Crystal & Space group & System & Method & Result \\
\hline
RbNaLiAs & R3m, rhombohedral & - & r²SCAN+rVV10 shifted to the HSE06 gap & refractive index at 589 nm (across c) 2.71; refractive index at 589 nm (along c) 3.24 \\
CoAlS₃ & Pnma, orthorhombic & - & the RPA on formation and cohesion (on r²SCAN's orbitals) & cohesive energy by the RPA 3.96 eV per atom \\
Pt₃Al₂ & P3̄m1, trigonal & - & r²SCAN & states at the Fermi level per eV per atom of its element (Pt 5d) 0.59; states at the Fermi level per eV per atom of its element (Al 3p) 0.36 \\
RuCo3NiAg3 & P1 & P1 order with 43% unlike pairs & GGA-PBEsol & density 10.38 g/cm³; mean distance to the nearest neighbour 2.472 Å; lattice constant a 4.860 Å; lattice constant b 5.245 Å; lattice constant c 8.913 Å \\
KSbP₂Se₆ & P2₁, monoclinic & - & r²SCAN and r²SCAN+rVV10 & static dielectric constant 11.9 \\
TiNbIr₂ & P4/mmm, tetragonal & (212) slab & r²SCAN & work function 4.03 eV \\
C₈H₆AgF₆N₄P & Fdd2, orthorhombic & - & r²SCAN+rVV10 & nearest neighbours (C–H) 1.08 Å; nearest neighbours (C–N) 1.33 Å; nearest neighbours (C–C) 1.39 Å; nearest neighbours (P–F) 1.61 Å; nearest neighbours (Ag–N) 2.24 Å \\
rhombohedral RbLuO₂ (0001) on top of cubic BaSnO₃ (110) & - & - & r²SCAN+rVV10 & work of separation 0.562 J/m²; shortest distance across 2.80 Å; interface dipole -3.04 eV \\